First-principles data

Crystal & Symmetry & Theory & Result \\
\hline
cubic Fe4 Lu1 Zr1 & F$\bar{4}$3m, #216 & r2SCAN meta-GGA & cell volume V (24 atoms) 365.5 Å³ \\
T′-phase lanthanum cuprate & - & GGA-PBEsol & unit cell volume 196.0 Å³; number of formula units Z 2 \\
cubic strontium nickel molybdate & - & PET-OMat-S (machine-learned potential) & unit cell volume 503.2 Å³; number of atoms in the cell 40 \\
rhombohedral Co1 Ni5 Pd1 & R3m, #160 & EAM (force field) & unit cell volume (hexagonal axes, Z = 3) 244.3 Å³; volume per atom 11.63 Å³ \\
tetragonal Al1 Ta4 W5 & P4/mmm, #123 & r2SCAN+SOC & volume of the conventional unit cell 165.4 Å³; number of atoms in the cell 10 \\
tetragonal Au1 Cs4 O2 Rb1 S1 & P4/mmm, #123 & r2SCAN meta-GGA & unit cell volume (Z = 1) 323.2 Å³; volume per atom 35.91 Å³ \\
LaIrGa3 & Fmm2 & OFR2 & unit cell volume 388.0 Å³; number of formula units Z 4; volume per atom 19.40 Å³ \\
rhombohedral Gd1 Na1 Se2 & R$\bar{3}$m, #166 & GGA-PBEsol & unit-cell volume (hexagonal axes) 305.2 Å³; number of atoms in the cell 12; volume per atom 25.43 Å³ \\
rhombohedral Ni1 Si4 & R$\bar{3}$m, #166 & r2SCAN meta-GGA & volume of the unit cell (hexagonal axes, 45 atoms) 693.9 Å³ \\
monoclinic Br4 Mg1 Pb1 & P2/m, #10 & r2SCAN+rVV10 & cell volume (6 atoms) 184.9 Å³ \\
SiF4 & Fdd2 & r2SCAN+D3(BJ) & unit cell volume 581.4 Å³; number of atoms in the cell 40 \\
cubic Ga2 O1 S1 Zr6 & Fm$\bar{3}$m, #225 & SevenNet-0 (machine-learned potential) & unit cell volume (Z = 4) 785.2 Å³ \\